Calculations on the Ge_Sb defect in In2Ga2As3Sb (space group Fmm2) (1 in 4) with SOGGA yield a calculated largest energy gap near the Fermi level of 0.219 eV and a calculated occupied-unoccupied gap of 0.000 eV.